GGA-PBE run on GeSi₄Sn [Imm2, #44] finished: unit cell volume = 278.8 Å³, number of atoms in the cell = 12